Computed values

formula & symmetry & functional & unit cell volume (14 atoms) [Å³] & volume per atom [Å³] \\
\hline
Ni2SnO4 & #65 & r²SCAN+U & 157.2 & 11.23 \\